| crystal | space group | system | theory | mean atomic volume [A^3/atom] |
|---|---|---|---|---|
| CaNiAuSi₂ | No. 119 | - | DFT-r2SCAN | 17.0 |
| RbMgBrCl₂ | No. 123 | - | r2SCAN+rVV10 | 26.3 |
| InPuBr₅ | No. 2 | - | r2SCAN+rVV10 | 33.6 |
| SrRu2S4O2 | C2 | +1% biaxial strain in the (001) plane | DFT-PBEsol | 18.2 |
| K2OsI2Cl4 | C2/m | - | r2SCAN+rVV10 | 29.9 |
| Sr3Ag7Ge4 | C2/m | - | DFT-r2SCAN | 21.7 |
| In₂AlCrSe₆ | No. 15 | - | DFT-r2SCAN | 24.4 |
| Ag₂GeSTe₂ | No. 36 | - | DFT-PBEsol | 27.0 |